Calculations on PrRb$_{2}$Cl$_{5}$ in Pnma, #62 with r2SCAN+rVV10 yield an average on-site force constant of Rb of 36 N/m, an average on-site force constant of Pr of 150 N/m and an average on-site force constant of Cl of 55 N/m.